First-principles data

Y-Hf-Co compound Y2HfCo9 (R-3m); DFT-r2SCAN; ΔE_hull 99 meV per atom; E_coh per atom 4.83 eV/atom; density of states at the Fermi level 1.13 per eV per atom; γ_band 31.9 mJ/(mol K²); crystallographic density Dx 8.72 g cm⁻³; ΔHf (incl. SOC) -0.072 eV/atom
antiperovskite Sc3InC (Pm-3m); DFT-r2SCAN; ΔE_hull 0.0 meV per atom; E_coh per atom 5.23 eV/atom; density of states at the Fermi level 0.07 per eV per atom; γ_band 0.80 mJ/(mol K²); crystallographic density Dx 4.64 g cm⁻³